| Formula | Space group | Case | Method | Result |
|---|---|---|---|---|
| SrS$_3$ | #41 | substitutional P on the S site, on the 4a site, fractional coordinates 0, 0, 0.46 | r²SCAN+rVV10 with HSE06 band edges | emission FWHM at room temperature for electron capture in charge state 0 0.38 eV |
| CuAu-ordered GaAlAs$_2$ | #115 | As on the Al site | r²SCAN with HSE06 band edges | luminescence band width at room temperature for capture of a hole by the defect with charge 0 0.20 eV |